First-principles data

Within r²SCAN, IK3O6Rb2 (C2/m) is found to have an electrons per atom (filled shells, O 2p) of 5.1 and a band centre from the valence band top (filled shells, O 2p) of -1.54 eV. VNbMoP3 (R3) (-1.6% biaxial strain in the (0001) plane) was studied in HSE06, where its volume equals 14.0 Å³ per atom.